First-principles data

Compound; Symmetry; Functional; Remark; Result
Ga2B2N3Sb; R3m; MACE-MPA-0 (machine-learned potential); -; unit cell volume (hexagonal axes, Z = 3) 276.3 Å³
PtNi3Ge4; Pm; PET-OMat-S (machine-learned potential); -; "cell volume 116.2 Å³; number of formula units Z 1; volume per atom 14.52 Å³"
Pb2HfO4; P42/mbc; r2SCAN; -; "unit cell volume 505.2 Å³; number of formula units Z 4"
Ba2LaFe3O9; P-3m1; r2SCAN; -; "volume of the conventional unit cell 181.8 Å³; number of formula units Z 1"
BaRuRhP2; I-4m2; HSE03; -; cell volume V (10 atoms) 196.8 Å³
CoPd3Ni2; Amm2; PET-OMat-S (machine-learned potential); -; "unit-cell volume 159.8 Å³; number of atoms in the cell 12"
InScBrI3; P1; rVV10; doubtful: it relaxed to a cell whose proportions differ from the given one's by over 8%; conventional cell volume (6 atoms) 235.4 Å³
Ti3TeO5; P31m; r2SCAN+D3(BJ)-ATM; -; "unit cell volume (9 atoms) 150.1 Å³; volume per atom 16.67 Å³"